DFT results

- MgNa₂Si₅O₁₂ clinopyroxene: r²SCAN bulk-to-shear modulus ratio 1.60, longitudinal wave speed c_L 8.52 km/s, shear-wave speed c_s 4.97 km/s, average sound velocity 5.51 km/s, Debye temperature T_D 758 K, minimum lattice contribution to the thermal conductivity 2.2 W/(m K)
- ZnS (P63mc): r²SCAN bulk-to-shear modulus ratio 2.20, longitudinal wave speed c_L 5.53 km/s, shear-wave speed c_s 2.94 km/s, average sound velocity 3.29 km/s, Debye temperature T_D 363 K, minimum lattice contribution to the thermal conductivity 0.87 W/(m K); vs expt.: ZnS (phase not stated): Debye temperature 306 K (298 K, from elastic constants, from room-temperature elastic constants); ZnS (sphalerite, F-43m): longitudinal speed of sound 5.31 km/s (mean value for mineral), transverse speed of sound 2.56 km/s
- Pt₃Mg₂Ge (R-3m, no. 166): r²SCAN (remark: metallic, and in good metals electrons carry most of the heat) bulk-to-shear modulus ratio 2.42, longitudinal wave speed c_L 4.56 km/s, shear-wave speed c_s 2.35 km/s, average sound velocity 2.63 km/s, Debye temperature T_D 307 K, minimum lattice contribution to the thermal conductivity 0.79 W/(m K)
- PtIr₂Nb (P4/mmm, no. 123): r²SCAN (remark: metallic, and in good metals electrons carry most of the heat) bulk-to-shear modulus ratio 1.81, longitudinal wave speed c_L 5.45 km/s, shear-wave speed c_s 3.08 km/s, average sound velocity 3.42 km/s, Debye temperature T_D 413 K, minimum lattice contribution to the thermal conductivity 1.1 W/(m K)
- Fe₄CaBaO₇ (Cc, no. 9): r2SCAN+U bulk-to-shear modulus ratio 3.22, longitudinal wave speed c_L 5.60 km/s, shear-wave speed c_s 2.62 km/s, average sound velocity 2.95 km/s, Debye temperature T_D 364 K, minimum lattice contribution to the thermal conductivity 1.0 W/(m K)
- RhAgRb₂Cl₆ (Fm-3m, no. 225): r2SCAN+rVV10 bulk-to-shear modulus ratio 2.39, longitudinal wave speed c_L 4.00 km/s, shear-wave speed c_s 2.07 km/s, average sound velocity 2.32 km/s, Debye temperature T_D 237 K, minimum lattice contribution to the thermal conductivity 0.53 W/(m K)
- ordered Cs₀.₅Li₀.₅Cl (P4/nmm, no. 129): r2SCAN+rVV10 bulk-to-shear modulus ratio 2.45, longitudinal wave speed c_L 3.28 km/s, shear-wave speed c_s 1.69 km/s, average sound velocity 1.89 km/s, Debye temperature T_D 186 K, minimum lattice contribution to the thermal conductivity 0.41 W/(m K)
- Zr3RhPtAuZn3 (P-6): r²SCAN (remark: metallic, and in good metals electrons carry most of the heat) bulk-to-shear modulus ratio 2.70, longitudinal wave speed c_L 4.67 km/s, shear-wave speed c_s 2.32 km/s, average sound velocity 2.61 km/s, Debye temperature T_D 300 K, minimum lattice contribution to the thermal conductivity 0.77 W/(m K)
- Al₂CuPt₃ (P4/mmm, no. 123): r²SCAN (remark: metallic, and in good metals electrons carry most of the heat) bulk-to-shear modulus ratio 2.87, longitudinal wave speed c_L 4.65 km/s, shear-wave speed c_s 2.27 km/s, average sound velocity 2.55 km/s, Debye temperature T_D 315 K, minimum lattice contribution to the thermal conductivity 0.88 W/(m K)
- Ba3Ag8In3 (C2/m): r²SCAN (remark: metallic, and in good metals electrons carry most of the heat) bulk-to-shear modulus ratio 2.95, longitudinal wave speed c_L 3.03 km/s, shear-wave speed c_s 1.46 km/s, average sound velocity 1.64 km/s, Debye temperature T_D 165 K, minimum lattice contribution to the thermal conductivity 0.38 W/(m K)
- CaIrAs (Cmcm): r²SCAN (remark: metallic, and in good metals electrons carry most of the heat) bulk-to-shear modulus ratio 1.88, longitudinal wave speed c_L 4.58 km/s, shear-wave speed c_s 2.55 km/s, average sound velocity 2.84 km/s, Debye temperature T_D 318 K, minimum lattice contribution to the thermal conductivity 0.76 W/(m K)
- ordered Mg₀.₅Zn₀.₅O (Pmc2₁, no. 26): r²SCAN bulk-to-shear modulus ratio 2.96, longitudinal wave speed c_L 6.80 km/s, shear-wave speed c_s 3.28 km/s, average sound velocity 3.69 km/s, Debye temperature T_D 482 K, minimum lattice contribution to the thermal conductivity 1.4 W/(m K)
- C₁₀H₁₈N₂O₇ (Pc, no. 7): r2SCAN+rVV10 bulk-to-shear modulus ratio 2.09, longitudinal wave speed c_L 4.75 km/s, shear-wave speed c_s 2.57 km/s, average sound velocity 2.87 km/s, Debye temperature T_D 435 K, minimum lattice contribution to the thermal conductivity 1.4 W/(m K)
- 1T-TaS2 (P-3m1): r2SCAN+rVV10 (remark: metallic, and in good metals electrons carry most of the heat) bulk-to-shear modulus ratio 1.41, longitudinal wave speed c_L 3.70 km/s, shear-wave speed c_s 2.23 km/s, average sound velocity 2.47 km/s, Debye temperature T_D 273 K, minimum lattice contribution to the thermal conductivity 0.63 W/(m K); vs expt.: Debye temperature 172 K (1T, powder, calorimetric, from T^3 term, counting one atom per formula unit, low-temperature heat capacity)
- V₂Pb₃O₈ (P2₁/c, no. 14): r²SCAN bulk-to-shear modulus ratio 2.15, longitudinal wave speed c_L 3.38 km/s, shear-wave speed c_s 1.81 km/s, average sound velocity 2.02 km/s, Debye temperature T_D 241 K, minimum lattice contribution to the thermal conductivity 0.63 W/(m K)
- ordered PdGe₀.₂₅Si₀.₇₅ (Pm, no. 6): r²SCAN (remark: metallic, and in good metals electrons carry most of the heat) bulk-to-shear modulus ratio 2.47, longitudinal wave speed c_L 5.46 km/s, shear-wave speed c_s 2.80 km/s, average sound velocity 3.14 km/s, Debye temperature T_D 378 K, minimum lattice contribution to the thermal conductivity 1.0 W/(m K)
- Ru₃Nb₂Sc (P4/mmm, no. 123): r²SCAN (remark: metallic, and in good metals electrons carry most of the heat) bulk-to-shear modulus ratio 2.60, longitudinal wave speed c_L 5.83 km/s, shear-wave speed c_s 2.94 km/s, average sound velocity 3.30 km/s, Debye temperature T_D 390 K, minimum lattice contribution to the thermal conductivity 1.0 W/(m K)
- MgZr4O9 (C2/m): r²SCAN bulk-to-shear modulus ratio 2.27, longitudinal wave speed c_L 7.11 km/s, shear-wave speed c_s 3.74 km/s, average sound velocity 4.19 km/s, Debye temperature T_D 548 K, minimum lattice contribution to the thermal conductivity 1.6 W/(m K)
- La2Ni2Al3 (C2/m): r²SCAN (remark: metallic, and in good metals electrons carry most of the heat) bulk-to-shear modulus ratio 2.02, longitudinal wave speed c_L 4.90 km/s, shear-wave speed c_s 2.68 km/s, average sound velocity 2.98 km/s, Debye temperature T_D 328 K, minimum lattice contribution to the thermal conductivity 0.78 W/(m K)
- Cr5S8 (C2/m): r²SCAN (remark: metallic, and in good metals electrons carry most of the heat) bulk-to-shear modulus ratio 1.55, longitudinal wave speed c_L 5.85 km/s, shear-wave speed c_s 3.45 km/s, average sound velocity 3.82 km/s, Debye temperature T_D 439 K, minimum lattice contribution to the thermal conductivity 1.1 W/(m K)